With DFT-r2SCAN, we obtain for MgRuPtGa (Pmmm, no. 47) a colour CIELAB (L*) of 77, a colour CIELAB (a*) of -3, a colour CIELAB (b*) of 0.00 and a colour CIELAB (C*) of 3.
Calculations on ZnGaSb2 (I-42d, no. 122) with r2SCAN+rVV10 yield a colour CIELAB (L*) of 53, a colour CIELAB (a*) of -9, a colour CIELAB (b*) of -14 and a colour CIELAB (C*) of 16.
Calculations on Ni3Sb (Pmmn) with DFT-r2SCAN yield a colour CIELAB (L*) of 76, a colour CIELAB (a*) of 1, a colour CIELAB (b*) of 12 and a colour CIELAB (C*) of 12.
Calculations on CaRh3Sn2 (P6/mmm, no. 191) with DFT-r2SCAN yield a colour CIELAB (L*) of 81, a colour CIELAB (a*) of 1, a colour CIELAB (b*) of 13 and a colour CIELAB (C*) of 13.
With DFT-r2SCAN, we obtain for AgGa2Al5 (I4/mmm, no. 139) a colour CIELAB (L*) of 95, a colour CIELAB (a*) of 0.00, a colour CIELAB (b*) of 0.00 and a colour CIELAB (C*) of 0.00.
Calculations on Zr4CSe5 (C2/m, no. 12) with DFT-r2SCAN yield a colour CIELAB (L*) of 71, a colour CIELAB (a*) of -7, a colour CIELAB (b*) of 7 and a colour CIELAB (C*) of 10.
With r2SCAN+rVV10, we obtain for Ca3Y3MgSe8 (R-3m, no. 166) a colour CIELAB (L*) of 47, a colour CIELAB (a*) of -1, a colour CIELAB (b*) of -7 and a colour CIELAB (C*) of 7.
With DFT-r2SCAN, we obtain for Ti3N2 (P-3m1) a colour CIELAB (L*) of 82, a colour CIELAB (a*) of 0.00, a colour CIELAB (b*) of 3 and a colour CIELAB (C*) of 3.
Calculations on Zr2V3W (R-3m, no. 166) with DFT-r2SCAN yield a colour CIELAB (L*) of 83, a colour CIELAB (a*) of -1, a colour CIELAB (b*) of 1 and a colour CIELAB (C*) of 2.
With r2SCAN+rVV10, we obtain for BaY2Se3 (P-3m1) a colour CIELAB (L*) of 49, a colour CIELAB (a*) of 42, a colour CIELAB (b*) of 30 and a colour CIELAB (C*) of 52.
Calculations on Ca2Pt8Si (Amm2, no. 38) with DFT-r2SCAN yield a colour CIELAB (L*) of 83, a colour CIELAB (a*) of 0.00, a colour CIELAB (b*) of 4 and a colour CIELAB (C*) of 4.
Calculations on Ti4InC2Te (P-6m2, no. 187) with DFT-r2SCAN yield a colour CIELAB (L*) of 74, a colour CIELAB (a*) of 4, a colour CIELAB (b*) of 3 and a colour CIELAB (C*) of 5.
With DFT-r2SCAN, we obtain for In2TiTa2S6 (C2/m, no. 12) a colour CIELAB (L*) of 67, a colour CIELAB (a*) of -2, a colour CIELAB (b*) of 5 and a colour CIELAB (C*) of 6.
Calculations on Y5ScSe6 (C2/m, no. 12) with DFT-r2SCAN yield a colour CIELAB (L*) of 80, a colour CIELAB (a*) of 0.00, a colour CIELAB (b*) of 47 and a colour CIELAB (C*) of 47.
Calculations on NiAgAu (P4/nmm, no. 129) with DFT-r2SCAN yield a colour CIELAB (L*) of 85, a colour CIELAB (a*) of 2, a colour CIELAB (b*) of 6 and a colour CIELAB (C*) of 6.
With DFT-r2SCAN, we obtain for Zr3Al3C5 (P63/mmc, no. 194) a colour CIELAB (L*) of 59, a colour CIELAB (a*) of 5, a colour CIELAB (b*) of -7 and a colour CIELAB (C*) of 9.
Calculations on Pr3InO (Pm-3m, no. 221) with DFT-r2SCAN yield a colour CIELAB (L*) of 82, a colour CIELAB (a*) of -2, a colour CIELAB (b*) of 3 and a colour CIELAB (C*) of 3.
With DFT-r2SCAN, we obtain for Y4GePS2 (P2/m, no. 10) a colour CIELAB (L*) of 61, a colour CIELAB (a*) of 2, a colour CIELAB (b*) of 1 and a colour CIELAB (C*) of 2.
Calculations on Pt2Au3 (R-3m) with DFT-r2SCAN yield a colour CIELAB (L*) of 85, a colour CIELAB (a*) of 0.00, a colour CIELAB (b*) of 5 and a colour CIELAB (C*) of 5.
With DFT-r2SCAN, we obtain for CoPdGa2 (P4/mmm) a colour CIELAB (L*) of 69, a colour CIELAB (a*) of 0.00, a colour CIELAB (b*) of -4 and a colour CIELAB (C*) of 4.
Calculations on MgNiIr2B (P4/mmm, no. 123) with DFT-r2SCAN yield a colour CIELAB (L*) of 76, a colour CIELAB (a*) of 1, a colour CIELAB (b*) of -1 and a colour CIELAB (C*) of 2.
Calculations on NiAs-type FeN with DFT-r2SCAN yield a colour CIELAB (L*) of 80, a colour CIELAB (a*) of 1, a colour CIELAB (b*) of 4 and a colour CIELAB (C*) of 4.
With DFT-r2SCAN, we obtain for Ba5Ge4 (C2/m, no. 12) a colour CIELAB (L*) of 71, a colour CIELAB (a*) of 1, a colour CIELAB (b*) of 0.00 and a colour CIELAB (C*) of 1.
Calculations on LaPt2Ga (Pnma, no. 62) with DFT-r2SCAN yield a colour CIELAB (L*) of 79, a colour CIELAB (a*) of 0.00, a colour CIELAB (b*) of 5 and a colour CIELAB (C*) of 5.
Calculations on YPd5Ag2 (I4/mmm, no. 139) with DFT-r2SCAN yield a colour CIELAB (L*) of 80, a colour CIELAB (a*) of -1, a colour CIELAB (b*) of 5 and a colour CIELAB (C*) of 5.
Calculations on Ba2CaPt4Sb3 (P-4m2) with r2SCAN+rVV10 yield a colour CIELAB (L*) of 72, a colour CIELAB (a*) of 7, a colour CIELAB (b*) of 9 and a colour CIELAB (C*) of 12.
With DFT-r2SCAN, we obtain for Pd6AlGe (P4/mmm, no. 123) a colour CIELAB (L*) of 85, a colour CIELAB (a*) of -4, a colour CIELAB (b*) of 0.00 and a colour CIELAB (C*) of 4.
Calculations on SrPdSi2 (Cmcm, no. 63) with DFT-r2SCAN yield a colour CIELAB (L*) of 70, a colour CIELAB (a*) of 6, a colour CIELAB (b*) of 8 and a colour CIELAB (C*) of 10.
Calculations on TiCoAl (Pnma, no. 62) with DFT-r2SCAN yield a colour CIELAB (L*) of 81, a colour CIELAB (a*) of 2, a colour CIELAB (b*) of 2 and a colour CIELAB (C*) of 3.
With DFT-r2SCAN, we obtain for Sc4Pd2InGa (R-3m) a colour CIELAB (L*) of 67, a colour CIELAB (a*) of 1, a colour CIELAB (b*) of -1 and a colour CIELAB (C*) of 1.
Calculations on ScFePH (P4/nmm, no. 129) with DFT-r2SCAN yield a colour CIELAB (L*) of 75, a colour CIELAB (a*) of -3, a colour CIELAB (b*) of 11 and a colour CIELAB (C*) of 12.
Calculations on VMo2B2 (P4/mbm, no. 127) with DFT-r2SCAN yield a colour CIELAB (L*) of 80, a colour CIELAB (a*) of 0.00, a colour CIELAB (b*) of 6 and a colour CIELAB (C*) of 6.